First-principles data

compound; space group; method; result
CoIrSi₄; R-3m; r2SCAN meta-GGA; cell volume V (hexagonal axes, 18 atoms) 248.8 Å³
NbSiC₂; P6₃mc; DFT (PBEsol); "unit-cell volume 97.14 Å³; number of formula units Z 2; volume per atom 12.14 Å³"